Ru₃Fe [Pmmn]
functional: r2SCAN
shear modulus of elasticity: 141 GPa
Young's modulus E: 359 GPa
transverse contraction ratio: 0.28
density: 11.4 g/cm^3
K: 269 GPa
universal anisotropy factor AU: 0.04